First-principles data

DFT-r2SCAN run on Pd8Au2Tl (C2/m), (31-1) surface finished: surface formation energy = 1.5 J/m²
r2SCAN+rVV10 run on BaPtBr4 (I-4m2) finished: energy separation ΔE to the next valence band = 0.00 eV